Computed values

* Na3O4Pt in P2/c, #13: r2SCAN meta-GGA mean electron effective mass 25.00 electron masses
* AlCrWO6 in P-31c: r2SCAN+U Curie Weiss temperature -5.7 K
* HgZn3Se4 in R3m: HSE06 hybrid DFT computed smallest direct gap 1.152 eV
* NiTi3 in Cmcm, #63: r2SCAN meta-GGA unscreened plasma energy of free electrons 2.90 eV, least unscreened plasma energy over polarisations 2.36 eV, lowest plasmon 15.53 eV, plasmonic quality −ε1/ε2 at 633 nm 0.07, sunlight absorbed by an opaque piece 40 %, daylight through a 10 nm film 21 %
* LaY2Mg3Pt3 in Amm2: r2SCAN meta-GGA field gradient's asymmetry (La) 0.24, field gradient Vzz (Y) 2.24 ×10²¹ V/m², field gradient's asymmetry (Y) 0.98
* Sc2SeS in R3m: r2SCAN meta-GGA formation energy -1.98 eV per atom
* Al2In3NP4 in Cm, #8, O substitutional on P (next to 1 Al and 3 In), 1 out of 12: r2SCAN meta-GGA computed widest gap near the Fermi level 0.260 eV, computed gap between filled and empty levels 0.000 eV
* La3S8Y4 in C2/m, #12: r2SCAN meta-GGA states at the Fermi level 0.35 per eV per atom
* CsEr3Se5 in Pnma, #62: r2SCAN+rVV10 shifted to the HSE06 gap refractive index at 589 nm (along a) 2.57, refractive index at 589 nm (along b) 2.61, refractive index at 589 nm (along c) 2.51
* CsNa3Tl2I6 in C2/m: r2SCAN+rVV10 nearest neighbours (Na–I) 3.15 Å, nearest neighbours (Tl–I) 3.44 Å, nearest neighbours (Cs–I) 3.67 Å
* Ba2CrO6Sb in Fm-3m, #225, +0.75% biaxial strain parallel to (111): DFT (PBEsol) lowest optical phonon at the zone centre (negative if imaginary) -30.78 cm⁻¹
* CdFeI4 in I-4, #82: HSE06 hybrid DFT sizes of the largest moments within atomic spheres (Fe) 3.60 μB